Within r2SCAN meta-GGA, Sr<sub>2</sub>Pt<sub>6</sub>GeSi (space group C2/m, No. 12) is found to have a free-carrier plasma energy without interband screening of 3.57 eV, a minimum unscreened ħω_p over polarizations of 3.19 eV, an energy of the lowest-lying plasmon of 12.13 eV, a −ε<sub>1</sub>/ε<sub>2</sub> at 633 nm of 0.02, a solar absorptivity of the opaque material of 44 % and a visible light transmission (VLT) through a 10 nm film of 25 %. Within r²SCAN+rVV10, RhTiTe<sub>4</sub> (space group C2/m, No. 12) is found to have a free-carrier plasma energy without interband screening of 2.75 eV, a minimum unscreened ħω_p over polarizations of 1.06 eV, an energy of the lowest-lying plasmon of 17.88 eV, a solar absorptivity of the opaque material of 55 %, a visible light transmission (VLT) through a 10 nm film of 31 % and a width of the hyperbolic region of 0.24 eV. Within r2SCAN meta-GGA, Ni<sub>9</sub>GaAs<sub>2</sub> (space group P4/mmm, No. 123) is found to have a free-carrier plasma energy without interband screening of 2.39 eV, a minimum unscreened ħω_p over polarizations of 1.99 eV, an energy of the lowest-lying plasmon of 18.53 eV, a −ε<sub>1</sub>/ε<sub>2</sub> at 633 nm of 0.65, a solar absorptivity of the opaque material of 35 % and a visible light transmission (VLT) through a 10 nm film of 21 %. Ca<sub>2</sub>Rh<sub>3</sub>Ir<sub>2</sub>B<sub>4</sub> (space group Fmmm, No. 69) was studied in r2SCAN meta-GGA, where its free-carrier plasma energy without interband screening equals 3.51 eV, its minimum unscreened ħω_p over polarizations equals 3.22 eV, its energy of the lowest-lying plasmon equals 17.38 eV, its solar absorptivity of the opaque material equals 50 %, its visible light transmission (VLT) through a 10 nm film equals 26 % and its width of the hyperbolic region equals 0.00 eV.